formula & space group & functional & result \\
\hline
In3Cr2NbHf6 & Cmmm & PBEsol & cell volume V 459.2 Å³; number of formula units Z 2 \\
SnHgCu2S4 & Aem2 & PBEsol & volume of the conventional unit cell (Z = 4) 676.7 Å³; volume per atom 21.15 Å³ \\
orthorhombic SiP2 & Pbam & r²SCAN & conventional cell volume 528.0 Å³; number of formula units Z 8 \\
BiTlCl6 & P312 & HSE06+D3 & cell volume V (Z = 1) 249.4 Å³ \\